At the HSEsol level, In23NbSb8S48 [Pm] shows a magnetic moment of 0.00 μB/formula unit.

According to r2SCAN+U, MnSn2O6 [P-421m] has a net moment of 0.00 μB/formula unit.

According to DFT-r2SCAN, VPt3 [Pm-3m] has a magnetic moment per formula unit of 1.38 μB.

According to DFT-r2SCAN, LiScF4 [I41/a] has a net moment per formula unit of 0.00 μB.